First-principles data

CsGaO2 (Fd-3m, No. 227)
functional: DFT-r2SCAN
total magnetic moment: 0.00 μB/formula unit

MnNi2In (Fm-3m)
functional: DFT-PBE
magnetic moment: 4.24 μB/formula unit

Ni9Pt (I4/mmm, No. 139)
functional: DFT-r2SCAN
net magnetic moment per formula unit: 7.24 μB

NiScF7 (P21, No. 4)
functional: r2SCAN+U
total spin moment: 0.00 μB/formula unit

Y2FeSn2 (C2/m, No. 12)
functional: DFT-r2SCAN
magnetic moment per formula unit: 0.00 μB

Mn3OsB (P4mm, No. 99)
functional: DFT-r2SCAN
total magnetic moment: 0.00 μB per formula unit

Nb2O5 (Pnma)
functional: DFT-r2SCAN
magnetic moment: 0.00 μB per formula unit

Cs4TeO5 (I4)
functional: DFT-r2SCAN
magnetic moment: 0.00 μB per formula unit

SnICl (Pmmn, No. 59)
functional: rev-vdW-DF2
total spin moment: 0.00 μB/formula unit

Nb5Ge3 (I4/mcm, No. 140)
functional: revPBE+D3
magnetic moment: 0.00 μB/formula unit

Mg4GeSi (R-3m, No. 166)
functional: DFT-HSE06
net moment: 0.00 μB per formula unit

Pb7Ni8FeI8O48 (P1, No. 1)
functional: DFT-r2SCAN
remark: the magnetic order is undecided
net moment per formula unit: 0.00 μB

Cd4Ni2O7 (Cmce, No. 64)
functional: PBE+U
remark: another spin order may be lower
net moment: 2.00 μB/formula unit

CoCu6Al (R-3m, No. 166)
functional: DFT-HSE06
remark: another spin order may be lower
net moment: 1.96 μB per formula unit

Hf2Pd3Au3 (Pmm2, No. 25)
functional: DFT-PBE
total magnetic moment: 0.00 μB/formula unit

La3GdO6 (P3m1)
functional: DFT-r2SCAN
magnetic moment per formula unit: 0.00 μB

TbCo3B2 (P6/mmm, No. 191)
functional: DFT-r2SCAN
remark: 4f moments left out
net moment: 0.00 μB/formula unit

V4AlSe8 (F-43m, No. 216)
functional: DFT-PBEsol
total magnetic moment: 4.99 μB/formula unit

B27 iron monoboride
functional: DFT-PBE
magnetic moment: 1.15 μB per formula unit

YVO2(SeO3)2 (Aem2, No. 39)
functional: r2SCAN+rVV10
magnetic moment: 0.00 μB per formula unit

MnCd3O4 (P4/mmm)
functional: revPBE
magnetic moment per formula unit: 0.00 μB

GdPtGe2 (Immm, No. 71)
functional: DFT-r2SCAN
net moment: 0.00 μB/formula unit

cubic pyrochlore Cd2Re2O7
functional: r2SCANh
magnetic moment: 4.00 μB per formula unit

Mg32Si15C (Im-3m, No. 229)
functional: r2SCANh
net magnetic moment: 0.00 μB per formula unit

Sr3CuFe2O8 (Pmm2, No. 25)
functional: r2SCAN+U
net moment: 0.00 μB per formula unit

VMo3N4 (P-6m2)
functional: DFT-r2SCAN
net magnetic moment per formula unit: 0.00 μB

Hg16Be16Te31S (C2, No. 5)
functional: HSEsol
magnetic moment: 0.00 μB per formula unit

Pt2CoAl4 (P4/mmm, No. 123)
functional: DFT-r2SCAN
remark: another spin order may be lower
magnetic moment: 1.50 μB/formula unit

D022 VPt3
functional: HISS
remark: other calculations of this phase find no net moment
magnetic moment: 1.23 μB/formula unit

MnCu4Al (Cmmm)
functional: DFT-r2SCAN
net magnetic moment: 3.80 μB/formula unit

montroydite (HgO) (Pnma)
functional: rev-vdW-DF2
net magnetic moment per formula unit: 0.00 μB

TmAgSe2 (P212121, No. 19)
functional: DFT-r2SCAN
remark: 4f moments left out
total magnetic moment per formula unit: 0.00 μB